Computed values

With HSE06+D3, we obtain for NaAgTlGaPo4 in I-4 a calculated least direct gap of 0.09 eV, a density of 7.26 g/cm³ and an energy above competing phases of 181 meV/atom.